Simulation summary

At the DFT (PBEsol) level, Fe$_3$Ru (P6$_3$/mmc) shows a cell volume V (8 atoms) of 85.74 Å³.
According to optPBE-vdW, CaPtAu2 (P4/mmm) has a volume of the unit cell of 76.12 Å³ and a number of atoms in the cell of 4.
According to rev-vdW-DF2, Ga$_4$TeSe$_2$S (Pm) has a conventional cell volume (8 atoms) of 206.8 Å³ and a volume per atom of 25.85 Å³.
At the DFT (PBEsol) level, LiZn$_2$BO$_4$ (Pc) shows a volume of the conventional unit cell (Z = 2) of 149.3 Å³.
According to r2SCAN+U, Y$_2$V$_2$O$_7$ (P$\bar{1}$) has a unit cell volume of 319.9 Å³ and a number of formula units Z of 2.
According to r2SCAN meta-GGA, Mn$_2$TlAsTe (I4mm) has a unit cell volume (Z = 2) of 264.0 Å³ and a volume per atom of 26.40 Å³.
According to DFT (PBEsol), Pb3GeS4 (R-3m) has a conventional cell volume (hexagonal axes) of 574.5 Å³, a number of formula units Z of 3 and a volume per atom of 23.94 Å³.
At the r2SCAN meta-GGA level, LaCoAl$_6$ (P4/mmm) shows a unit cell volume (8 atoms) of 148.1 Å³.